Task: estimate the r2SCAN result for TiOs$_3$ [#194] (non-spin-polarized).
Answer: enthalpy of formation -0.1 eV/atom

Q: What does PET-OMAD-S (machine-learned potential) give for TaAu [#129]?
A: The enthalpy of formation is -0.1 eV/atom.

Task: estimate the r2SCAN result for IrZnB [#11].
Answer: elastic constant C$_{46}$ 1.8 GPa

Task: estimate the r²SCAN+rVV10 result for an Ag(111) contact to Bi$_2$Se$_3$ monolayer.
Answer: unrelaxed interfacial cleavage energy 0.761 J/m^2, height of the monolayer above the substrate surface 2.561 angstrom and contact work function 4.594 eV

Q: What does r2SCAN give for Ca3Al2Ge3 [Cmcm]?
A: The solar energy absorption of an opaque layer is 52 %, the T$_{lum}$ (film thickness 10 nm) is 21 %, the width of the hyperbolic region is 0.00 eV and the mean interband ε″ (800–2500 nm) is 19.

Task: estimate the r2SCAN result for NiTi$_6$N$_3$ [#11].
Answer: EFG tensor eigenvalue V$_{zz}$ for Ni 5.15 ×10²¹ V/m², η$_Q$(Ni) 0.50, size of the Ni NMR quadrupolar coupling C$_Q$ 20.2 MHz and highest nuclear quadrupole resonance frequency of nickel 10.5 MHz

Q: What does r2SCAN give for Ba2Ag2TeSF2 [P4mm]?
A: The elastic shear modulus is 23.1 GPa, the modulus of elasticity is 60.3 GPa, the lateral contraction ratio ν is 0.30, the ρ$_{calc}$ is 6.17 g/cm^3, the bulk modulus B is 50.8 GPa and the universal anisotropic index is 0.76.

Task: estimate the r²SCAN+rVV10 result for C$_8$H$_4$N$_2$ [#31].
Answer: number of 2p electrons per carbon atom in filled states 2.7, occupied C 2p band center relative to the valence band maximum -4.23 eV, number of 1s electrons per hydrogen atom in filled states 0.7, occupied H 1s band center relative to the valence band maximum -5.06 eV, number of 2p electrons per nitrogen atom in filled states 3.5 and occupied N 2p band center relative to the valence band maximum -2.62 eV

Q: What does r²SCAN+U+rVV10 give for Cr(NH$_3$)$_4$ICl$_2$ [#12]?
A: The calculated min. direct gap is 3.23 eV and the calculated band gap with SOC is 2.99 eV.

Task: estimate the r²SCAN+U result for Fe$_2$(O$_2$)(P$_2$O$_7$) [#15].
Answer: ρ$_{calc}$ 2.66 g/cm^3 and formation energy with respect to competing phases 131 meV/atom

Q: What does r²SCAN+U+rVV10 give for CrO(AsO$_4$) [#14]?
A: The elastic constant C$_{11}$ is 260 GPa, the elastic constant C$_{12}$ is 31.7 GPa, the elastic constant C$_{13}$ is -0.8 GPa, the elastic constant C$_{22}$ is 79.5 GPa, the elastic constant C$_{23}$ is 43.7 GPa and the elastic constant C$_{33}$ is 248 GPa.

Task: estimate the r²SCAN+U result for NaCeVF$_6$ [#163].
Answer: cell volume per atom 15 Å³/atom

Task: estimate the r²SCAN+rVV10 result for RaCd$_2$As$_2$ [#62].
Answer: K$_0$ 51 GPa

Q: What does r2SCAN give for Na2YWO4(PO4) [Ibca]?
A: The cohesive energy with SOC is 5.83 eV/atom.

Task: estimate the r2SCAN result for Mo$_5$Rh$_6$Pd [#71].
Answer: reflectivity at 450 nm 68 %, reflectivity at 550 nm 69 %, reflectivity at 633 nm 70 % and reflectivity at 650 nm 70 %

Task: estimate the r2SCAN result for LiMnPuO$_6$ [#163].
Answer: density-of-states mass of conduction electrons 11 mₑ, CB effective density of states at 300 K 9.1e+20 per cm³, CB1–CB2 separation within the CBM spin channel 0.00 eV, energy offset to the CBM of the other spin channel 0.21 eV, m$_h$ 7.4 mₑ and density of states effective mass of holes 13 mₑ

Q: What does r2SCAN give for Ti6PtGa5 [Immm]?
A: The ω$_p$ is 2.02 eV, the square root of the mean-square Fermi velocity is 1.97 ×10⁵ m/s, the product of resistivity and mean free path is 26.2 ×10⁻¹⁶ Ω m², the minimum unscreened plasma frequency is 1.95 eV, the maximum plasma frequency is 2.12 eV and the resistivity–mean free path product along the best axis is 24.1 ×10⁻¹⁶ Ω m².

Q: What does HSE06 give for Ru2PtCuAl2 [C2]?
A: The lowest ω$_{opt}$(Γ) (< 0 if imaginary) is 92.86 cm-1.

Q: What does DD-RSH-CAM give for In on Cd's site in MgCd4Te5 [I-4m2] (site 4e at 0 0 0.2) (remark: further charges may be stable)?
A: The charge-state transition level (+/−) referenced to the VBM is 2.18 eV and the charge-state transition level (+/−) under the CBM is 0.13 eV.

Q: What does r²SCAN+U shifted to the HSE06 gap give for MnPdO4 [P21/c]?
A: The calculated E$_{onset}$ − E$_g$ is 0.16 eV, the optical absorption edge at 10 μm⁻¹ (direct transitions only) is 1.80 eV, the α at 589 nm (direct transitions only) is 22 per μm and the ideal solar cell efficiency η (thickness L = 0.5 μm, direct absorption) is 26.9 %.

Q: What does r2SCAN give for PrZn$_5$ [#191]?
A: The real part of the dielectric constant at a wavelength of 633 nm is 5.3 and the ε″(633 nm) is 25.

Q: What does r2SCAN give for perovskite Ti$_3$AlC ((001) in-plane biaxial strain of -1.2%)?
A: The calculated band gap is 0.0 eV.

Q: What does r²SCAN+rVV10 give for TlCaYCl$_6$ [#163]?
A: The average Bader volume of Tl is 32.9 Å³, the average Bader volume of Ca is 13.1 Å³, the average Bader volume of Y is 13.9 Å³ and the average Bader volume of Cl is 35.5 Å³.

Task: estimate the r2SCAN result for SrNiIn$_4$ [#63].
Answer: absorptive part of the interband relative permittivity at 0.5 eV 77, absorptive part of the interband relative permittivity at 0.75 eV 48, absorptive part of the interband relative permittivity at 1 eV 43, absorptive part of the interband relative permittivity at 1.25 eV 36, absorptive part of the interband relative permittivity at 1.5 eV 35 and absorptive part of the interband relative permittivity at 2 eV 19